Calculated properties

formula	space group	theory	unit cell volume [Å³]	number of formula units Z
Cs2PbSnCl6	P4/m	DFT (PBE)	362.2	1